Simulation summary

1. intermetallic BaSrZn$_{3}$(1 7 0) [Cmcm], outermost layer Zn (out of SrZn), subsurface Sr (out of SrZn), Ba (out of BaZn), Zn, Zn (out of BaZn), SrZn, Sr (out of SrZn) and BaZn: r2SCAN+rVV10 WF 2.5 eV
2. Ce$_{2}$HfO$_{5}$ (cerium hafnium oxide) [C2/c]: DFT (r2SCAN) bulk elastic modulus 146 GPa
3. intermetallic Ti$_{2}$RuRh$_{9}$ [P4/mmm]: DFT (r2SCAN) reflectivity at 450 nm 70 %, reflectivity at 550 nm 70 %, reflectivity at 633 nm 71 %, reflectivity at 650 nm 71 %
4. CaNpTiO$_{6}$ (calcium neptunium titanium oxide) [P$\bar{3}$1c]: DFT (r2SCAN) heat of formation -3.2 eV atom⁻¹
5. La2CoCuN [P4/mmm]: DFT (r2SCAN) Curie–Weiss temperature 462 K
6. CaGd$_{2}$O$_{4}$ (calcium gadolinium oxide) [Fd$\bar{3}$m]: DFT (r2SCAN) mean Bader charge on calcium atoms 1.60 e, mean Bader charge on gadolinium atoms 2.09 e, mean Bader charge on oxygen atoms -1.44 e
7. Rb$_{2}$AuH (rubidium gold hydride) [R$\bar{3}$m]: WC single-crystal elastic constant C13 11.64 GPa, single-crystal elastic constant C33 27.00 GPa, single-crystal elastic constant C44 11.69 GPa, ν (Hill average) 0.338, longitudinal sound speed in the polycrystalline material 2.045 km s⁻¹, v$_{t}$ (polycrystal) 1.012 km s⁻¹
8. YPSe3S [P-1], N on Se's site, site 2i at 0.12 0.53 0.77: r2SCAN+rVV10 with HSE06 band edges number of unpaired electrons in the +1 charge state 0.00, number of unpaired electrons in the 0 charge state 1, number of unpaired electrons in the -1 charge state 0.00
9. Ta3B2 [P4/mbm]: DFT (r2SCAN) D(E$_{F}$) with spin-orbit interaction 0.25 per eV per atom, atomization energy per atom with SOC 7.73 eV atom⁻¹
10. RbCu2SnF8 [P-1]: r2SCAN+U heat of formation -2.3 eV atom⁻¹
11. Y$_{2}$ScAlC (yttrium scandium aluminum carbide) [P4/mmm]: DFT (r2SCAN) Drude plasma frequency 1.05 eV, root-mean-square Fermi velocity 2.76 ×10⁵ m/s, product of electrical resistivity ρ and carrier mean free path λ 133 ×10⁻¹⁶ Ω m², smallest intraband plasma frequency 0.83 eV, maximum plasma frequency 1.39 eV, figure of merit ρλ along the optimal transport axis 78.6 ×10⁻¹⁶ Ω m²
12. θ-aluminum oxide, interstitial Cu ($\mathrm{Cu_{i}}$) diffusion, +1 charge state: hybrid DFT (HSE06) energy barrier for migration along [0 1 0] 0.03 eV
13. Ca$_{3}$W/a-Al$_{2}$O$_{3}$: DFT (r2SCAN) (remark: a learned potential made the glass) separated-electrode WF 2.749 eV
14. Sr2La6Cu3IrO16 [C2/m]: DFT (r2SCAN) nearest-neighbour Cu–O distance 1.90 angstrom, nearest-neighbour Ir–O distance 1.97 angstrom, nearest-neighbour La–O distance 2.28 angstrom, nearest-neighbour Sr–O distance 2.40 angstrom
15. La$_{2}$MgAu$_{4}$Si$_{3}$ (lanthanum magnesium gold silicide) [P$\bar{4}$m2]: DFT (r2SCAN) interband part of Im ε(ω) at a photon energy of 0.5 eV 57, interband part of Im ε(ω) at a photon energy of 0.75 eV 36, interband part of Im ε(ω) at a photon energy of 1 eV 24, interband part of Im ε(ω) at a photon energy of 1.25 eV 17, interband part of Im ε(ω) at a photon energy of 1.5 eV 14, interband part of Im ε(ω) at a photon energy of 2 eV 17
16. C$_{7}$H$_{11}$CuI$_{2}$N$_{2}$ [C2/m]: r2SCAN+rVV10 electron m* (∥ c) 1.1 m_0, electron m* (∥ b) 3.4 m_0, electron effective mass perpendicular to the bc plane 22 m_0
17. Ca$_{2}$MgV$_{2}$O$_{8}$·2H$_{2}$O [P$\bar{1}$]: DFT (r2SCAN) E$_{hull}$ 0.0 meV/atom, E$_{coh}$ per atom 5.21 eV atom⁻¹, mass density 3.08 g/cc
18. TiSnO$_{3}$ (titanium tin oxide) [P2$_{1}$/m], Nb on the Ti site: r2SCAN+rVV10 with HSE06 band edges FWHM at 300 K of the luminescence from hole capture by a centre of charge 0 0.60 eV
19. ordered Mg$_{0.8}$Zn$_{0.2}$O [Immm], 4 GPa: WC volume per atom 9 Å^3/atom
20. intermetallic Sc$_{2}$IrPt [P4/mmm]: DFT (r2SCAN) Drude plasma frequency 5.96 eV, root-mean-square Fermi velocity 7.62 ×10⁵ m/s, product of electrical resistivity ρ and carrier mean free path λ 11.1 ×10⁻¹⁶ Ω m², smallest intraband plasma frequency 5.09 eV, maximum plasma frequency 7.40 eV, figure of merit ρλ along the optimal transport axis 7.62 ×10⁻¹⁶ Ω m²
21. KNaFeAlO4 [P41]: r2SCAN+U maximum local moment m$_{max}$ 3.73 Bohr magnetons, μ_0M_s 0.00 T, energy advantage of parallel spin alignment over the best alternative arrangement -157.2 meV per magnetic atom
22. glassy Si:H (44 at.% H, 1.948 g/cm3): r2SCAN+rVV10 (remark: a learned potential made the glass; this method failed its lab check; its conductivities tend to be low) k$_{AF}$ (T = 300 K) 0.525 W/(m K), 300 K thermal diffusivity 0.293 mm²/s
23. CdSb$_{2}$O$_{4}$ [P4$_{2}$/mbc], temperature: 900, bands: hse06, carriers: holes, doping: 19: r2SCAN's bands fitted to HSE06's (with spin-orbit coupling) SOC-included HSE06 gap of the input bands 3.71 eV
24. Ca$_{3}$MnAl$_{3}$Si$_{2}$ (calcium manganese aluminum silicide) [P$\bar{6}$2m]: DFT (r2SCAN) electric field gradient (EFG) V$_{zz}$ at calcium nuclei 1.21 ×10²¹ V/m², η of the EFG at Ca 0.49, magnitude of e²qQ/h at the Ca site 1.19 MHz, highest zero-field quadrupole resonance frequency of the Ca nuclei 0.250 MHz, electric field gradient (EFG) V$_{zz}$ at manganese nuclei -3.35 ×10²¹ V/m², η of the EFG at Mn 0.00